Q: What does r2SCAN+rVV10 give for Ti₂TaTe₆ (space group C2/m, No. 12)?
A: The layer-to-layer distance in the crystal is 6.73 Å and the shortest distance between atoms in adjacent layers is 3.89 Å.

Q: What does r2SCAN meta-GGA give for SrCuCr₂O₈ (space group P1̄, No. 2)?
A: The total magnetic moment per atom is 0.08 μB per atom.

Q: What does r2SCAN+U and HSE06 give for Co2FeGeO6 (space group R3)?
A: The total (electronic + ionic) dielectric constant is 13.2.

Q: What does r2SCAN with HSE06 band edges give for Dy(Cd) in CdZn₄Se₅ (space group I4̄m2, No. 119) (remark: 4f levels left out)?
A: The trap level Et − Ev (+/0) is 2.09 eV and the trap depth Ec − Et (+/0) is 0.02 eV.

Q: What does r2SCAN meta-GGA give for Mg₃NiIn₃Ge₂ (space group P6̄2m, No. 189)?
A: The g(EF) is 0.18 per eV per atom.

Q: What does r2SCAN meta-GGA give for Ca2IrC2 (space group P-3m1)?
A: The ρ × λ (worst axis) is 35.8 ×10⁻¹⁶ Ω m².

Task: estimate the r2SCAN+U result for SrLaFeSnO₆ (space group Pc, No. 7).
Answer: La NQCC (absolute value) 54.5 MHz, max. NQR freq. (La) 11.6 MHz, principal component of the electric field gradient at the iron site 0.36 ×10²¹ V/m², Fe-site field-gradient asymmetry parameter 0.65, principal component of the electric field gradient at the tin site 0.94 ×10²¹ V/m² and Sn-site field-gradient asymmetry parameter 0.68

Q: What does DFT (PBEsol) give for Ba₂CuAu (space group R3m, No. 160) (remark: without LO-TO splitting)?
A: The maximum zone-center phonon frequency (no LO-TO splitting) is 149 cm⁻¹.

Task: estimate the r2SCAN+rVV10 with HSE06 band edges result for a zircon-type HfSiO₄(101)/cubic ScPdSb(110) stack.
Answer: valence-band offset (HfSiO₄ minus ScPdSb) -5.16 eV and conduction-band offset (HfSiO₄ minus ScPdSb) 1.73 eV

Q: What does DFT (PBEsol) give for SrPtGa₂Si (space group I4mm, No. 107) (same cell size and shape as SrPtAl₂Si)?
A: The phonon-limited in-plane resistivity ρab at 300 K is 17.38 μΩ-cm, the 300 K lattice-scattering resistivity along c is 19.00 μΩ-cm, the λ is 0.452 and the electron mean free path at 300 K is 7.802 nm.

Q: What does r2SCAN meta-GGA give for the (10-1) surface of Sr6Si2O (space group P21/c) (ending in Sr over Sr and Sr)?
A: The offset of the empty surface band minimum below the bulk CBM is 0.12 eV and the isotropic surface stress f (tensile positive) is 1.2 N/m.

Task: estimate the r2SCAN+rVV10 result for MnZrSe₄ (space group C2/m, No. 12) (remark: metallic, and in good metals electrons carry most of the heat).
Answer: B/G 1.80, P-wave velocity VP 3.23 km/s, transverse elastic wave velocity vt 1.82 km/s, mean sound speed 2.03 km/s, θ_Debye 211 K and minimum lattice thermal conductivity 0.47 W/m·K

Task: estimate the r2SCAN meta-GGA result for TlAs2O6 (space group P-31m).
Answer: CBM effective mass 0.30 m₀

Task: estimate the r2SCAN meta-GGA result for Zr₂CN (space group Pmma, No. 51).
Answer: λ 0.985 and electron mean free path at 300 K 3.381 nm

Q: What does HSE06 hybrid DFT give for KGa₆ (space group Pm3̄m, No. 221)?
A: The volume per atom is 31.5 Å³/atom.

Q: What does DFT (PBEsol) give for the ThCuPO(1 0 0) surface (space group P4/nmm, No. 129) (d_slab = 11.6 Å)?
A: The vacuum work function is 3.36 eV.

Task: estimate the r2SCAN+rVV10 result for K2GeI2Cl2 (space group I4/mmm).
Answer: principal component of the electric field gradient at the potassium site 0.108 ×10²¹ V/m², K-site field-gradient asymmetry parameter 0.00, K NQCC (absolute value) 0.157 MHz, max. NQR freq. (K) 0.078 MHz, principal component of the electric field gradient at the germanium site -4.16 ×10²¹ V/m² and Ge-site field-gradient asymmetry parameter 0.00

Task: estimate the r2SCAN meta-GGA result for Mg₂Ni₅GaB₂ (space group P4/mbm, No. 127).
Answer: g(EF) 0.62 per eV per atom

Task: estimate the r2SCAN meta-GGA result for RbMgInBr₆ (space group P312, No. 149).
Answer: frequency of the lowest Γ-point optical mode (negative values denote imaginary frequencies) 43.98 cm⁻¹, average high-frequency dielectric constant 2.911, zero-frequency electronic refractive index (directional average) 1.706 and birefringence n∥ − n⊥ relative to the optic axis -0.127

Q: What does r2SCAN meta-GGA give for Hf₂ZrCo₄As₄ (space group Pm, No. 6)?
A: The Hf 5d orbital occupancy per atom is 3.2, the band center ε_5d − EF of occupied Hf states is -3.15 eV, the Zr 4d orbital occupancy per atom is 3.2, the band center ε_4d − EF of occupied Zr states is -2.95 eV, the Co 3d orbital occupancy per atom is 7.9 and the band center ε_3d − EF of occupied Co states is -2.05 eV.

Q: What does r2SCAN+rVV10 with HSE06 band edges give for a SiO₂(001) (I4̄2d)/rhombohedral CaMgC₂O₆(101̄4) stack, coincidence cell 2?
A: The valence-band offset (SiO₂ minus CaMgC₂O₆) is -0.859 eV and the conduction-band offset (SiO₂ minus CaMgC₂O₆) is -0.229 eV.

Task: estimate the r2SCAN meta-GGA result for Ni6InBi (space group P4/mmm).
Answer: Drude plasma frequency 2.13 eV, Fermi velocity vF (rms) 1.99 ×10⁵ m/s, ρλ 26.2 ×10⁻¹⁶ Ω m², minimum plasma frequency 2.03 eV, ħω_p (max) 2.18 eV and ρλ along the most favorable axis 25.3 ×10⁻¹⁶ Ω m²

Q: What does r2SCAN meta-GGA give for Ag₃SI (space group R3, No. 146)?
A: The CBM effective mass is 0.20 m₀.

Q: What does r2SCAN meta-GGA give for Ca₂CuAuAs₂ (space group P6̄m2, No. 187)?
A: The DOS at EF with SOC is 0.015 per eV per atom.

Q: What does r2SCAN meta-GGA give for AuOF (space group R-3)?
A: The elastic stiffness constant C15 is -2.9 GPa.

Task: estimate the PET-OMat-S (machine-learned potential) result for Pd2Cu2Zn (space group I4/mmm) (remark: without LO-TO splitting).
Answer: maximum zone-center phonon frequency (no LO-TO splitting) 212 cm⁻¹

Task: estimate the r2SCAN meta-GGA result for BaCe2ZnN4 (space group Cmcm).
Answer: CBM effective mass 7.30 m₀

Task: estimate the r2SCAN meta-GGA result for TaNi₆Zn (space group P6̄m2, No. 187).
Answer: ρ × λ (worst axis) 35.0 ×10⁻¹⁶ Ω m²

Q: What does r2SCAN meta-GGA give for the Pd₂Ga/AlGaN₂(0001̄) interface?
A: The interface energy is 2.17 J/m2.

Task: estimate the r2SCAN meta-GGA result for Zr₄GaAlC₂ (space group P6̄m2, No. 187).
Answer: principal component of the electric field gradient at the gallium site -17.5 ×10²¹ V/m², Ga-site field-gradient asymmetry parameter 0.00, Ga NQCC (absolute value) 72.5 MHz, max. NQR freq. (Ga) 36.2 MHz, principal component of the electric field gradient at the aluminum site -5.37 ×10²¹ V/m² and Al-site field-gradient asymmetry parameter 0.00

Task: estimate the r2SCAN meta-GGA result for Ca₃In₂O₆ (space group Pmc2₁, No. 26).
Answer: total (electronic + ionic) dielectric constant 15.3

Task: estimate the r2SCAN meta-GGA result for Sr2PdAu3Ge4 (space group P-4m2).
Answer: width of the hyperbolic region 0.00 eV and average interband ε₂ between 800 and 2500 nm 31